Computed values

GdCu2Si2 (I4/mmm) was studied in r2SCAN (remark: metallic, and in good metals electrons carry most of the heat), where its ratio of bulk to shear moduli (K/G) equals 1.53, its compressional wave velocity equals 5.66 km s⁻¹, its shear wave velocity equals 3.35 km s⁻¹, its average sound velocity equals 3.71 km s⁻¹, its Θ<sub>D</sub> equals 440 K and its minimum lattice contribution to the thermal conductivity equals 1.1 W/(m·K).
KHCl<sub>2</sub> (I4/mcm) was studied in r2SCAN+rVV10, where its ratio of bulk to shear moduli (K/G) equals 1.82, its compressional wave velocity equals 4.01 km s⁻¹, its shear wave velocity equals 2.26 km s⁻¹, its average sound velocity equals 2.52 km s⁻¹, its Θ<sub>D</sub> equals 265 K and its minimum lattice contribution to the thermal conductivity equals 0.59 W/(m·K).
Zn<sub>2</sub>Ag<sub>3</sub>Ca<sub>2</sub> (C2/m) was studied in r2SCAN (remark: metallic, and in good metals electrons carry most of the heat), where its ratio of bulk to shear moduli (K/G) equals 2.43, its compressional wave velocity equals 3.79 km s⁻¹, its shear wave velocity equals 1.95 km s⁻¹, its average sound velocity equals 2.19 km s⁻¹, its Θ<sub>D</sub> equals 236 K and its minimum lattice contribution to the thermal conductivity equals 0.56 W/(m·K).
Within r2SCAN+U+rVV10, C4H16Mn2N2O14P2 (P21/c) is found to have a ratio of bulk to shear moduli (K/G) of 2.14, a compressional wave velocity of 5.05 km s⁻¹, a shear wave velocity of 2.71 km s⁻¹, an average sound velocity of 3.03 km s⁻¹, a Θ<sub>D</sub> of 436 K and a minimum lattice contribution to the thermal conductivity of 1.4 W/(m·K).
La3Al3Ge2 (Cmcm) was studied in r2SCAN (remark: metallic, and in good metals electrons carry most of the heat), where its ratio of bulk to shear moduli (K/G) equals 1.54, its compressional wave velocity equals 4.90 km s⁻¹, its shear wave velocity equals 2.89 km s⁻¹, its average sound velocity equals 3.20 km s⁻¹, its Θ<sub>D</sub> equals 324 K and its minimum lattice contribution to the thermal conductivity equals 0.69 W/(m·K).
C8H8Ag2N6O11Zn (P-1) was studied in r2SCAN+rVV10, where its ratio of bulk to shear moduli (K/G) equals 3.33, its compressional wave velocity equals 4.25 km s⁻¹, its shear wave velocity equals 1.97 km s⁻¹, its average sound velocity equals 2.21 km s⁻¹, its Θ<sub>D</sub> equals 306 K and its minimum lattice contribution to the thermal conductivity equals 0.98 W/(m·K).
BaSe<sub>2</sub>F<sub>10</sub> (C2/c) was studied in r2SCAN+rVV10, where its ratio of bulk to shear moduli (K/G) equals 2.14, its compressional wave velocity equals 3.32 km s⁻¹, its shear wave velocity equals 1.78 km s⁻¹, its average sound velocity equals 1.99 km s⁻¹, its Θ<sub>D</sub> equals 246 K and its minimum lattice contribution to the thermal conductivity equals 0.66 W/(m·K).
Within r2SCAN, MnPd3 (P63/mmc) (remark: metallic, and in good metals electrons carry most of the heat) is found to have a ratio of bulk to shear moduli (K/G) of 3.53, a compressional wave velocity of 4.62 km s⁻¹, a shear wave velocity of 2.09 km s⁻¹, an average sound velocity of 2.36 km s⁻¹, a Θ<sub>D</sub> of 286 K and a minimum lattice contribution to the thermal conductivity of 0.81 W/(m·K).
Within r2SCAN, Pt<sub>2</sub>LaCaP<sub>2</sub> (P-3m1) (remark: metallic, and in good metals electrons carry most of the heat) is found to have a ratio of bulk to shear moduli (K/G) of 2.27, a compressional wave velocity of 4.49 km s⁻¹, a shear wave velocity of 2.36 km s⁻¹, an average sound velocity of 2.64 km s⁻¹, a Θ<sub>D</sub> of 287 K and a minimum lattice contribution to the thermal conductivity of 0.68 W/(m·K).
Within r2SCAN, KCdN<sub>3</sub>O<sub>6</sub> (R3) is found to have a ratio of bulk to shear moduli (K/G) of 2.74, a compressional wave velocity of 4.05 km s⁻¹, a shear wave velocity of 2.00 km s⁻¹, an average sound velocity of 2.25 km s⁻¹, a Θ<sub>D</sub> of 280 K and a minimum lattice contribution to the thermal conductivity of 0.78 W/(m·K).
Within r2SCAN+rVV10, C14H28N2O8 (P-1) is found to have a ratio of bulk to shear moduli (K/G) of 2.48, a compressional wave velocity of 4.75 km s⁻¹, a shear wave velocity of 2.43 km s⁻¹, an average sound velocity of 2.73 km s⁻¹, a Θ<sub>D</sub> of 411 K and a minimum lattice contribution to the thermal conductivity of 1.4 W/(m·K).
Within r2SCAN+rVV10, SrNaSb (P-62m) is found to have a ratio of bulk to shear moduli (K/G) of 1.32, a compressional wave velocity of 4.01 km s⁻¹, a shear wave velocity of 2.46 km s⁻¹, an average sound velocity of 2.71 km s⁻¹, a Θ<sub>D</sub> of 256 K and a minimum lattice contribution to the thermal conductivity of 0.50 W/(m·K).